DFT (LDA) predicts that c-zirconia has a volume of the unit cell of 126.9 Å³ and a number of formula units Z of 4.
DFT-PBEsol predicts that zinc-blende SiGe (F-43m) has a unit-cell volume (8 atoms) of 169.9 Å³ and a volume per atom of 21.24 Å³.
DFT (LDA) gives antiperovskite Sr3NSb (Pm-3m) a conventional cell volume of 131.0 Å³ and a number of atoms in the cell of 5.
DFT-HSE06 predicts that Be$_3$H$_4$ClF (No. 1) has a volume of the conventional unit cell (9 atoms) of 108.3 Å³ and a volume per atom of 12.03 Å³.
DFT-r2SCAN predicts that Pd$_2$Zn$_3$ (No. 166) has a volume of the conventional unit cell (hexagonal axes) of 210.6 Å³, a number of formula units Z of 3 and a volume per atom of 14.04 Å³.
DFT-r2SCAN predicts that Mn$_2$Zn$_3$Ga (No. 12) has a cell volume V of 345.8 Å³ and a number of formula units Z of 4.
DFT-PBEsol predicts that LaAl2 (P6/mmm) has a conventional cell volume of 70.38 Å³ and a number of atoms in the cell of 3.
PET-MAD-S 1.6 (machine-learned potential) gives In$_3$GaP$_4$ (No. 38) a volume of the conventional unit cell (16 atoms) of 389.0 Å³.
DFT-r2SCAN predicts that RbAu$_5$ (No. 191) has a volume of the unit cell of 131.8 Å³ and a number of atoms in the cell of 6.
PBE+D3(BJ) predicts that purple plague (AuAl$_2$) (No. 225) has a conventional cell volume (12 atoms) of 214.9 Å³ and a volume per atom of 17.91 Å³.
r2SCAN+rVV10 gives Cr$_2$Bi$_3$ (No. 164) a unit-cell volume of 2125 Å³ and a number of formula units Z of 16.
DFT (LDA) gives GeAl (No. 65) a unit cell volume (4 atoms) of 68.17 Å³.
MACE-MPA-0 (machine-learned potential) gives Nb$_2$TiVSe$_8$ (No. 12) a volume of the unit cell (Z = 2) of 514.2 Å³.
vdW-DF2 gives β-potassium hexafluoroaluminate (No. 87) a unit cell volume of 1589 Å³ and a number of atoms in the cell of 100.
DFT-PBEsol gives rock-salt BaSe (Fm-3m) a unit cell volume of 282.8 Å³ and a number of formula units Z of 4.
DFT-r2SCAN gives rutile zinc fluoride (No. 136) a conventional cell volume of 69.42 Å³, a number of formula units Z of 2 and a volume per atom of 11.57 Å³.
DFT-r2SCAN predicts that Li$_3$AmS$_3$ (No. 148) has a cell volume V (hexagonal axes, Z = 6) of 841.3 Å³.
DFT (LDA) predicts that KBaP (No. 216) has a cell volume V of 410.5 Å³ and a number of atoms in the cell of 12.
DFT-HSE06 predicts that zinc metaborate (No. 66) has a volume of the unit cell of 232.0 Å³ and a number of atoms in the cell of 28.
MS1 predicts that Si4C3Ge (P-43m) has a cell volume V of 101.8 Å³ and a number of formula units Z of 1.
r2SCAN+D4 predicts that chalcopyrite silver aluminum sulfide has a unit cell volume (Z = 4) of 335.5 Å³.
OFR2 gives Ta$_2$AuZn (No. 123) a conventional cell volume of 64.91 Å³ and a number of atoms in the cell of 4.
HSEsol predicts that ScZn2NiB (P4/mmm) has a unit cell volume (5 atoms) of 65.80 Å³ and a volume per atom of 13.16 Å³.
PET-OMAD-S (machine-learned potential) gives BaLaAl$_2$Ge$_2$ (No. 164) a conventional cell volume of 151.4 Å³, a number of atoms in the cell of 6 and a volume per atom of 25.23 Å³.
DFT-r2SCAN predicts that La2Pt3MnSi4 (P-4m2) has a unit cell volume (10 atoms) of 183.7 Å³.
DFT-r2SCAN predicts that Sr2TiRuO6 (I4/m) has a volume of the conventional unit cell (Z = 2) of 241.0 Å³.
DFT (LDA) predicts that HgSiPH (P3m1) has a volume of the unit cell (Z = 1) of 76.97 Å³ and a volume per atom of 19.24 Å³.
DFT-r2SCAN predicts that Rb2Ag2SnSe4 (C222) has a conventional cell volume of 570.1 Å³, a number of formula units Z of 2 and a volume per atom of 31.67 Å³.
r2SCAN+U predicts that Co$_3$Si$_4$O$_{12}$ (No. 5) has a volume of the unit cell (Z = 2) of 413.1 Å³ and a volume per atom of 10.87 Å³.
DFT-PBEsol predicts that Ac$_2$Lu$_2$Te$_5$S (No. 8) has a volume of the conventional unit cell of 628.4 Å³ and a number of formula units Z of 2.
DFT-r2SCAN gives SrAl$_2$Se$_4$ (No. 66) a conventional cell volume of 759.4 Å³ and a number of atoms in the cell of 28.
r2SCAN+rVV10 gives La$_6$BiTe$_5$ (No. 12) a unit-cell volume of 820.1 Å³, a number of atoms in the cell of 24 and a volume per atom of 34.17 Å³.